| Formula | Space group | Method | Theoretical band gap Eg [eV] |
|---|---|---|---|
| Li2AgZrF8 | I-4 | HSE06 | 2.7 |
| monoclinic CdI3Li | C2/m, No. 12 | vdW-DF3-opt1 | 2.4 |
| rhombohedral AcB4Ga3O12 | R32, No. 155 | r2SCAN | 5.1 |
| monoclinic Cd2SnO4 (dicadmium stannate) | C2/m, No. 12 | HSE06 | 1.9 |